CeO2(110) deposited on MoO3(100) by r2SCAN+rVV10 => work of separation 0.44 J/m², shortest distance across 2.58 Å, interface dipole -1.26 eV
ScAlN2(110) [wurtzite (10-10)] deposited on NaLuS2(0001) by r2SCAN+rVV10 => work of separation 0.86 J/m², shortest distance across 2.25 Å, interface dipole 1.16 eV
Nb3Au(100) deposited on Ge2Sb2Te5(0001), fit 2 by r2SCAN+rVV10 (remark: this method failed a lab check: work of separation) => work of separation 2.19 J/m²
Sb2Te3(0001) deposited on SrGeTeO6(11-22) by r2SCAN+rVV10 => work of separation 0.30 J/m², shortest distance across 3.04 Å, interface dipole -0.51 eV
R-3m Sb2Te3(0001) on R3m MoS2(0001) by r2SCAN+rVV10 => work of separation 0.28 J/m², shortest distance across 3.55 Å, interface dipole -0.18 eV
P-3m1 MgCl2(0001) on F-43m GaAs(110) by r2SCAN+rVV10 => work of separation 0.155 J/m², shortest distance across 3.49 Å, interface dipole -0.0523 eV
Bi2SiO5(100) deposited on CuBSe2(101) by r2SCAN+rVV10 => work of separation 1.26 J/m², shortest distance across 1.37 Å, interface dipole -0.243 eV
InGa3N4(010) [wurtzite (11-20)] deposited on hexagonal GaN(11-20) by r2SCAN+rVV10 => work of separation 4.22 J/m², shortest distance across 1.91 Å, interface dipole -0.28 eV
Ti2AlN(0001) deposited on Ba2NF(0001) by r2SCAN+rVV10 (remark: this method failed a lab check: work of separation) => work of separation 1.65 J/m²
YH2(110) deposited on FeAs2(010) by r2SCAN+rVV10 (remark: this method failed a lab check: work of separation) => work of separation 1.83 J/m²
KLaO2(0001) deposited on MgBr2(0001) by r2SCAN+rVV10 => work of separation 0.159 J/m², shortest distance across 3.56 Å, interface dipole -0.190 eV
BiOCl(001) deposited on GaP(100) by r2SCAN+rVV10 => work of separation 0.443 J/m², shortest distance across 2.88 Å, interface dipole -0.231 eV
NbIr(101) deposited on Sb2TeSe2(0001) by r2SCAN+rVV10 (remark: this method failed a lab check: work of separation) => work of separation 1.50 J/m²
tetragonal ZrO2(100) deposited on ScNiSb(110) by r2SCAN+rVV10 => work of separation 1.53 J/m², shortest distance across 2.03 Å, interface dipole -1.86 eV
Ta2GaC(0001) deposited on Sn(110) by r2SCAN+rVV10 => work of separation 3.09 J/m², shortest distance across 2.85 Å, contact potential 0.48 eV
LaNbO4(22-1) deposited on TlInSe2(100) by r2SCAN+rVV10 => work of separation 0.737 J/m², shortest distance across 2.61 Å, interface dipole -0.856 eV